DFT results

Formula  Space group  System  Method  Remark  Highest stable q [e]
HfZrO4  Pc  La on Hf's site next to Y on Hf's site, an ordered alloy  DFT-HSE06  the host may rearrange around La_Hf–Y_Hf(+2); shallow levels aren't counted  2